Computed values

[PBEsol+DMFT] orthorhombic V₂SnSb in Pmma, superlattice with a 2 + 2 repeat: electronic heat capacity coefficient = 10.324 mJ/(mol K²)
[PBEsol+DMFT] tetragonal ZrTi₂CuCd₂ in I4/mmm: electronic heat capacity coefficient = 27.552 mJ/(mol K²)
[PBEsol+DMFT] NbTa3CN3 in P3m1: electronic heat capacity coefficient = 6.136 mJ/(mol K²)
[DFT-r2SCAN] hexagonal Sc₃Pt₂Ag₃ in P-62m: E_above_hull = 26 meV/atom, E_coh = 4.75 eV per atom, density of states at the Fermi level = 0.77 per eV per atom, Sommerfeld constant without mass enhancement = 14.48 mJ/(mol K²), mass per unit volume = 9.34 g/cc, formation energy per atom including spin-orbit coupling = -0.736 eV per atom
[DFT-r2SCAN] rhombohedral InBiSe₂ in R3m: softest optical mode frequency at q = 0 (negative if unstable) = 46.90 cm⁻¹, directionally averaged linear coefficient of thermal expansion (CTE) at 300 K = 10.24 ppm/°C, thermodynamic Grüneisen parameter γ_th at 300 K = 0.508, C_P(T = 300 K) = 98.60 J/(mol K), S at 298.15 K = 200.20 J/(mol K)
[r2SCAN, harmonic] tetragonal HfVSi in P4/nmm: r²SCAN-calculated S_vib at 298 K = 76.2 J/(mol K), highest Γ-point phonon frequency without LO-TO splitting (r2SCAN) = 395 cm⁻¹, phonon ω_min (r2SCAN, negative if imaginary, else 0) = 0 cm⁻¹, lowest zone-centre optical mode frequency calculated with r2SCAN (negative if imaginary) = 116 cm⁻¹, r²SCAN mean phonon frequency = 245 cm⁻¹, zero-point energy (ZPE) calculated with r2SCAN = 45.6 meV/atom
[PBEsol+DMFT] cubic SnNiSb in F-43m: electronic heat capacity coefficient = 4.815 mJ/(mol K²)
[PET-OMAD-S (machine-learned potential)] monoclinic VAs₂ in C2/m: softest optical mode frequency at q = 0 (negative if unstable) = 143.6 cm⁻¹, directionally averaged linear coefficient of thermal expansion (CTE) at 300 K = 8.206 ppm/°C, thermodynamic Grüneisen parameter γ_th at 300 K = 1.264, C_P(T = 300 K) = 69.03 J/(mol K), S at 298.15 K = 82.44 J/(mol K)
[PBEsol+DMFT] orthorhombic CaFeSi₂ in Cmcm, under an applied pressure of 2.5 GPa: electronic heat capacity coefficient = 12.004 mJ/(mol K²)
[r2SCAN+rVV10] monoclinic K₃Ce₂ThSe₆ in C2/m: E_above_hull = 18 meV/atom, E_coh = 4.78 eV per atom, density of states at the Fermi level = 0.68 per eV per atom, Sommerfeld constant without mass enhancement = 19.2 mJ/(mol K²), mass per unit volume = 4.96 g/cc, formation energy per atom including spin-orbit coupling = -1.943 eV per atom
[PET-MAD, harmonic, on a structure that the potential relaxed and DFT didn't] orthorhombic Y₂Cu₅Bi in Amm2: MLIP ratio of the top to the bottom of the first phonon gap (1 if gapless) = 1, zero-point vibrational energy (ZPVE) from a machine-learning interatomic potential = 25.7 meV/atom, MLIP vibrational entropy S_vib at 298 K = 304.0 J/(mol K)
[DFT-r2SCAN] rhombohedral CaCu₃S₃ in R-3: E_above_hull = 33 meV/atom, E_coh = 4.09 eV per atom, density of states at the Fermi level = 0.60 per eV per atom, Sommerfeld constant without mass enhancement = 9.80 mJ/(mol K²), mass per unit volume = 4.34 g/cc
[r2SCAN+U] monoclinic LiVP₂O₇ in P2₁: isochoric molar heat capacity at 50 K = 19 J/(mol K), isochoric molar heat capacity at 100 K = 59 J/(mol K), isochoric molar heat capacity at 200 K = 130 J/(mol K), isochoric molar heat capacity at 298 K = 174 J/(mol K), isochoric molar heat capacity at 600 K = 235 J/(mol K), isochoric molar heat capacity at 1000 K = 258 J/(mol K)
[r2SCAN, quasi-harmonic to first order, at constant pressure, with the electrons' part, if any] Ca2Hf7O16 in R-3: C_p(300 K) from r2SCAN = 490 J/(mol K)
[PBEsol+DMFT] tetragonal TiAu₃ in P4/mmm: electronic heat capacity coefficient = 8.984 mJ/(mol K²)
[DFT-r2SCAN] L11 PdAg in R-3m: E_above_hull = 0.0 meV/atom, E_coh = 3.56 eV per atom, density of states at the Fermi level = 0.48 per eV per atom, Sommerfeld constant without mass enhancement = 2.28 mJ/(mol K²), mass per unit volume = 11.15 g/cc